Calculated properties

crystal; symmetry; system; functional; result
CdTe; P6422; neutral V_Cd, in the cadmium-rich limit; r2SCAN+rVV10; "unrelaxed formation energy 2.50 eV; change of net moment 0.0 μB"
Al3InP4; P-43m; neutral V_In, in the indium-rich limit; DFT-r2SCAN; "unrelaxed formation energy 4.72 eV; change of net moment 3 μB"
AlIn7Sb8; F-43m; neutral V_Sb, 16e site (0.88, 0.88, 0.88), under Sb-rich conditions; r2SCAN+rVV10; unrelaxed formation energy 3.21 eV
BaSb2O4; C2/m; neutral V_O, Wyckoff position 4i (0.4, 0, 0.29), O-rich limit; r2SCAN+rVV10; "unrelaxed formation energy 4.39 eV; change of net moment 0.0 μB"
BaSi4O9; P-6c2; neutral V_O, Wyck. 12l, x/a = 0.11, y/b = 0.44, z/c = 0.11, O-rich chemical potential limit; DFT-r2SCAN; "unrelaxed formation energy 6.60 eV; change of net moment 0.0 μB"
Ag3NSeO3; R3c; neutral N vacancy, N-rich; DFT-r2SCAN; "unrelaxed formation energy -0.12 eV; change of net moment 1 μB"
Rh8Zn5B4; Cmmm; neutral Zn vacancy, site 4h at 0.15 0 0.5, Zn-rich; DFT-r2SCAN; "unrelaxed formation energy 1.71 eV; change of net moment 0.0 μB"